Computed values

Compound, Symmetry, Functional, Result
Ga₂RuO₅, P2/m, r2SCAN, unit-cell volume (64 atoms) 691.8 Å³
alpha-BeSO₄, -, PET-OMAD-S (machine-learned potential), unit-cell volume 143.2 Å³; number of formula units Z 2